Simulation summary

a-SrTiO3, interstitial silver (Ag(i)), mean of the individual site values | DFT-HSE06 (remark: this method missed its lab check; a learned potential made the glass) | vertical (Franck–Condon) -1 → 0 transition level above the VBM: 2.78 eV | vertical transition level (-1 → 0), depth below the conduction band minimum: 2.03 eV
amorphous Sc2O3, interstitial Cl, mean over sites | DFT-HSE06 (remark: this method missed its lab check; a learned potential made the glass; only 3 of 6 sites gave a value) | vertical (Franck–Condon) +1 → 0 transition level above the VBM: 5.12 eV | vertical transition level (+1 → 0), depth below the conduction band minimum: 0.38 eV
a-Al2HfO5, cerium substitutional on aluminum (Ce(Al)), mean of the individual site values | DFT-HSE06 (remark: this method missed its lab check; a learned potential made the glass) | vertical (Franck–Condon) +1 → 0 transition level above the VBM: 4.33 eV | vertical transition level (+1 → 0), depth below the conduction band minimum: 1.40 eV | vertical (Franck–Condon) 0 → +1 transition level above the VBM: 1.57 eV | vertical transition level (0 → +1), depth below the conduction band minimum: 4.16 eV
amorphous In2O3, S on O's site, mean over sites | DFT-HSE06 (remark: this method missed its lab check; a learned potential made the glass; only 2 of 6 sites gave a value) | vertical (Franck–Condon) 0 → +1 transition level above the VBM: 0.06 eV | vertical transition level (0 → +1), depth below the conduction band minimum: 2.09 eV
amorphous Si4O5N2, O on N's site, mean over sites | DFT-HSE06 (remark: this method missed its lab check in oxides; a learned potential made the glass; HSE06 spreads holes too much in silica; only 1 of 6 sites gave a value) | vertical (Franck–Condon) +1 → 0 transition level above the VBM: 5.45 eV | vertical transition level (+1 → 0), depth below the conduction band minimum: 0.50 eV | vertical (Franck–Condon) -1 → 0 transition level above the VBM: 1.84 eV | vertical transition level (-1 → 0), depth below the conduction band minimum: 3.76 eV
a-LaAlO3, interstitial hydrogen (H(i)), mean of the individual site values | DFT-HSE06 (remark: this method missed its lab check; a learned potential made the glass) | vertical (Franck–Condon) 0 → +1 transition level above the VBM: 3.42 eV | vertical transition level (0 → +1), depth below the conduction band minimum: 1.84 eV | vertical (Franck–Condon) -1 → 0 transition level above the VBM: 0.30 eV | vertical transition level (-1 → 0), depth below the conduction band minimum: 4.98 eV
a-La2O3, hafnium substitutional on lanthanum (Hf(La)), mean of the individual site values | DFT-HSE06 (remark: this method missed its lab check; a learned potential made the glass; only 1 of 5 sites gave a value) | vertical (Franck–Condon) -1 → 0 transition level above the VBM: 3.61 eV | vertical transition level (-1 → 0), depth below the conduction band minimum: 1.31 eV
a-Al2O3, osmium substitutional on aluminum (Os(Al)), mean of the individual site values | DFT-HSE06 (remark: this method missed its lab check; a learned potential made the glass; often inside a band) | vertical (Franck–Condon) +2 → +3 transition level above the VBM: -0.83 eV | vertical transition level (+2 → +3), depth below the conduction band minimum: 6.28 eV | vertical (Franck–Condon) 0 → -1 transition level above the VBM: 5.53 eV | vertical transition level (0 → -1), depth below the conduction band minimum: -0.06 eV
amorphous Na2Si2O5, Ce on Si's site, mean over sites | DFT-HSE06 (remark: this method missed its lab check; a learned potential made the glass; HSE06 spreads holes too much in silica) | vertical (Franck–Condon) 0 → -1 transition level above the VBM: 4.63 eV | vertical transition level (0 → -1), depth below the conduction band minimum: 0.54 eV | vertical (Franck–Condon) -1 → 0 transition level above the VBM: 1.54 eV | vertical transition level (-1 → 0), depth below the conduction band minimum: 3.71 eV
a-Al3NO3, europium substitutional on aluminum (Eu(Al)), mean of the individual site values | DFT-HSE06 (remark: this method missed its lab check in oxides; a learned potential made the glass) | vertical (Franck–Condon) 0 → -1 transition level above the VBM: 4.07 eV | vertical transition level (0 → -1), depth below the conduction band minimum: 0.50 eV | vertical (Franck–Condon) -1 → 0 transition level above the VBM: 1.84 eV | vertical transition level (-1 → 0), depth below the conduction band minimum: 2.73 eV
a-La2Si2O7, yttrium substitutional on lanthanum (Y(La)), mean of the individual site values | DFT-HSE06 (remark: this method missed its lab check; a learned potential made the glass; only 2 of 6 sites gave a value) | vertical (Franck–Condon) +1 → 0 transition level above the VBM: 2.52 eV | vertical transition level (+1 → 0), depth below the conduction band minimum: 3.53 eV | vertical (Franck–Condon) -1 → 0 transition level above the VBM: 4.39 eV | vertical transition level (-1 → 0), depth below the conduction band minimum: 1.64 eV
a-Zr2Al2O7, tin substitutional on aluminum (Sn(Al)), mean of the individual site values | DFT-HSE06 (remark: this method missed its lab check; a learned potential made the glass; only 2 of 6 sites gave a value) | vertical (Franck–Condon) +1 → 0 transition level above the VBM: 4.69 eV | vertical transition level (+1 → 0), depth below the conduction band minimum: 0.33 eV